Simulation summary

Within r2SCAN, trigonal Mn₃Ni₂Cu [P3̄m1] is found to have a cell volume V of 75.48 Å³, a number of atoms in the cell of 6 and a volume per atom of 12.58 Å³.
monoclinic HfZr₂CrC₄ [C2/m] was studied in r2SCAN, where its unit cell volume (Z = 2) equals 191.0 Å³ and its volume per atom equals 11.94 Å³.